Simulation summary

| formula | space group | case | theory | remark | result |
|---|---|---|---|---|---|
| BeP2(111) | P4_12_12, tetragonal | terminated by BeP2 over 3 P | r2SCAN | - | E − E_VBM of occupied surface states 0.56 eV; directionally averaged tensile surface stress 0.6 N/m |
| Fe2Rb4O5(10-1) | C2/c, monoclinic | terminated by Rb over a half layer of O and Rb2Fe2O3 | r2SCAN+U | - | E − E_VBM of occupied surface states 0.48 eV; bulk CBM minus lowest unoccupied surface-state energy 0.37 eV; directionally averaged tensile surface stress 0.3 N/m |
| Ti2GdO5(100) | Pbam, orthorhombic | terminated by 2 O over Gd | r2SCAN+U | - | E − E_VBM of occupied surface states 0.14 eV; directionally averaged tensile surface stress -2.7 N/m |
| WBi2O6(20-1) | C2/m, monoclinic | terminated by O over O and Bi | r2SCAN | - | E − E_VBM of occupied surface states 0.21 eV; directionally averaged tensile surface stress 0.3 N/m |
| WSr2O5(100) | Pnma, orthorhombic | terminated by 2 O over Sr (out of SrW), O, W (out of SrW) and O | r2SCAN | - | E − E_VBM of occupied surface states 0.14 eV; directionally averaged tensile surface stress 0.2 N/m |
| LiZnPO4·H2O | Pna21 | (110) surface, ending in H over O, half a plane of Li2H4, O, O, H and ZnPO2 | r2SCAN | - | E − E_VBM of occupied surface states 0.52 eV; directionally averaged tensile surface stress -0.2 N/m |
| RbH2PO3(100) | P2_1/c, monoclinic | terminated by H over HO, P (out of RbPO), a half layer of O, RbO (out of RbPO), H and O | r2SCAN | - | E − E_VBM of occupied surface states 0.12 eV; directionally averaged tensile surface stress 0.2 N/m |
| Sm2OS2 | P21/c | (100) surface, ending in S over Sm | r2SCAN | 4f levels left out | E − E_VBM of occupied surface states 0.39 eV; directionally averaged tensile surface stress 0.8 N/m |